Computed values

MgMnRhCu (I-4m2)
functional: r2SCAN
Mn 3d electron count per atom (filled states): 5.5
occupied Mn 3d band centre relative to E_F: -3.28 eV
Rh 4d electron count per atom (filled states): 8.8
occupied Rh 4d band centre relative to E_F: -2.64 eV
Cu 3d electron count per atom (filled states): 9.8
occupied Cu 3d band centre relative to E_F: -3.37 eV

BaYON (Pca21)
functional: r2SCAN
N 2p electron count per atom (filled states): 4.3
N 2p-band center vs. VBM (occupied states): -0.76 eV

SrCoN3 (Cmcm)
functional: r2SCAN
Co 3d electron count per atom (filled states): 7.4
occupied Co 3d band centre relative to E_F: -2.91 eV
N 2p electron count per atom (filled states): 3.7
occupied N 2p band centre relative to E_F: -5.66 eV

CsPtUSe3 (Cmcm)
functional: r2SCAN+rVV10
Cs 5p electron count per atom (filled states): 6.0
occupied Cs 5p band centre relative to E_F: -8.93 eV
Pt 5d electron count per atom (filled states): 8.8
occupied Pt 5d band centre relative to E_F: -3.04 eV
U 6d electron count per atom (filled states): 2.6
U 5f electron count per atom (filled states): 2.9